First-principles data

Sr4As2O in No. 139 by r²SCAN+rVV10 → pressure coefficient of the highest-frequency mode 13.0 cm-1/GPa, γi of the highest-frequency mode 1.87, lowest mode gamma of vibrations at 50 cm-1 or higher -0.18, B 53 GPa
Cd2PCl2 in No. 14 by r2SCAN → lattice vibrational free energy at 50 K 28 meV/atom, lattice vibrational free energy at 100 K 22 meV/atom, lattice vibrational free energy at 200 K -3 meV/atom, lattice vibrational free energy at 298 K -39 meV/atom, lattice vibrational free energy at 600 K -191 meV/atom, lattice vibrational free energy at 1000 K -452 meV/atom
InSb2Se in No. 11 by r²SCAN+rVV10 → elastic constant C11 68.9 GPa, elastic constant C12 10.0 GPa, elastic constant C13 0.9 GPa, elastic constant C22 94.6 GPa, elastic constant C23 40.6 GPa, elastic constant C33 69.1 GPa
W8Co in No. 139 by r2SCAN → volume 15.5 Å³ per atom
Ba2MgMn2Zn5Ge2As2 in I4/mmm by r2SCAN → magnetization M 0.00 Bohr magnetons per atom
Ta4NbMn5 in P4/mmm by r2SCAN → reflectance at 450 nm 61 %, reflectance at 550 nm 61 %, reflectance at 633 nm 59 %, reflectance at 650 nm 59 %
PtSb2(PO4)2(P2O7)2 in No. 148, (0001) slab by band alignment in G0W0 (on r²SCAN's bands) → E_vac − E_CBM (G0W0, most stable face) 8.20 eV
Pd3CuGa2 in No. 123, (110) slab, film thickness 4.4 Å by HSE06 (remark: doubtful) → E_vac − EF 4.61 eV
ZrCrGe in No. 189 by r2SCAN (remark: metallic, and in good metals electrons carry most of the heat) → bulk/shear modulus ratio 1.42, longitudinal speed of sound 5.87 km s⁻¹, transverse elastic wave velocity vt 3.54 km s⁻¹, average sound velocity 3.91 km s⁻¹, Debye characteristic temperature 454 K, minimum lattice thermal conductivity 1.1 W m⁻¹ K⁻¹
TaWSi4 in C2/m by r2SCAN → Drude plasma energy ħΩ_p 4.36 eV, r.m.s. Fermi speed 6.68 ×10⁵ m/s, product of electrical resistivity ρ and carrier mean free path λ 18.0 ×10⁻¹⁶ Ω m², minimum plasma energy ħω_p 3.24 eV, largest principal value of ωp 4.93 eV, product of bulk resistivity and mean free path (ρ0λ) along the optimal axis 14.7 ×10⁻¹⁶ Ω m²
Cs3Cr2O8H in No. 12 by r2SCAN → volume 19.0 Å³ per atom
LiNiAsO4 in No. 62 by r²SCAN+U (remark: without LO-TO splitting) → highest optical phonon frequency at Γ 885 cm⁻¹
HfTi2InN in P4/mmm by r2SCAN → In 5p PDOS per atom integrated over occupied states 2.6, normalized first moment of the occupied In 5p projected density of states about EF -2.83 eV, N 2p PDOS per atom integrated over occupied states 4.1, normalized first moment of the occupied N 2p projected density of states about EF -5.49 eV
Rb2TeI6 in Fm-3m by PET-OMAD-S (machine-learned potential) → volume 42.0 Å³ per atom
1:2 ordered perovskite Ba3CoTa2O9 by HSE06 → calculated minimum direct energy gap 3.85 eV, bandgap calculated with spin–orbit coupling (SOC) 3.69 eV
Cu3PSe4 in Pmn21 by r2SCAN → lattice vibrational free energy at 50 K 30 meV/atom, lattice vibrational free energy at 100 K 25 meV/atom, lattice vibrational free energy at 200 K 4 meV/atom, lattice vibrational free energy at 298 K -28 meV/atom, lattice vibrational free energy at 600 K -169 meV/atom, lattice vibrational free energy at 1000 K -415 meV/atom
pectolite (NaCa2Si3O8(OH)), aluminum on the silicon site, 2i Wyckoff site with reduced coordinates (0.15, 0.55, 0.78) by HSE06 (remark: further charges may be stable) → (0/-1) thermodynamic transition level above the valence band edge 1.08 eV, (0/-1) thermodynamic transition level below the conduction band edge 5.68 eV
Cu2RuO6 in P2/m by r2SCAN → maximum on-site magnetic moment 0.66 μ_B, saturation magnetic polarisation Js 0.00 T, magnitude of the spin polarisation of the Fermi-level density of states 0.00 %, E(lowest non-FM order) − E(FM) -31 meV per magnetic atom
ZrN in P-62m, +2.4% biaxial strain in the (0001) plane by LDA → lowest zone-centre optic mode frequency (negative when imaginary) 138.9 cm⁻¹
MnGeN2 in P63/mmc, on the lattice of CoGeN2 by r2SCAN → lowest zone-centre optic mode frequency (negative when imaginary) 55.89 cm⁻¹
HfPt6In in No. 123 by r2SCAN → mean Hf Bader volume 11.2 Å³, mean Pt Bader volume 17.5 Å³, mean In Bader volume 13.1 Å³
cubic Hf3N4, neutral nitrogen vacancy by r2SCAN → vacancy-induced change in total magnetic moment 0.00 μ_B
YCo4Ga in No. 216, ε = -3% along [001], all other strain components zero by PET-OMat-S (machine-learned potential) → strain energy Es 6.320 meV/atom, uniaxial stress (tension positive) -5.145 GPa
a-Zr74Si9B17 by r2SCAN (remark: a learned potential made the glass; this method failed its lab check) → thermal conductivity (electron + phonon) at 100 K 1.74 W m⁻¹ K⁻¹, thermal conductivity (electron + phonon) at 150 K 2.45 W m⁻¹ K⁻¹, thermal conductivity (electron + phonon) at 200 K 3.13 W m⁻¹ K⁻¹, thermal conductivity (electron + phonon) at 250 K 3.81 W m⁻¹ K⁻¹, thermal conductivity (electron + phonon) at 400 K 5.81 W m⁻¹ K⁻¹, thermal conductivity (electron + phonon) at 500 K 7.16 W m⁻¹ K⁻¹